With DFT (PBE), we obtain for RhBe (B2) (Be richness: 0.6) a mean work function of 4.29 eV and a mean surface stress of -0.459 N/m.